Computed values

DFT (r2SCAN) gives tetragonal HfTa2Mn3 (space group P4/mmm) a net spin moment of 0.08 Bohr magnetons per atom.

r²SCAN+rVV10 gives the (1 0 0) face of monoclinic PdSiS3 (space group C2/m) (S termination above S and Pd, from the bulk band edges) a surface ionisation energy of 6.12 eV.

r²SCAN+rVV10 gives Sr2Au2Bi3 (space group C2/m) a B0 of 55 GPa.

r²SCAN+U shifted to the HSE06 gap gives Ba2LaFeO5 (space group P21/c) a direct absorption onset at α = 1 μm⁻¹ of 4.58 eV, a computed excess of the optical onset over the energy gap of 0.18 eV, a direct absorption onset at α = 10 μm⁻¹ of 5.05 eV, a direct optical absorption coefficient α at λ = 589 nm of 0.00 per μm and an ideal PCE at 0.5 μm absorber thickness (direct transitions only) of 0.0 %.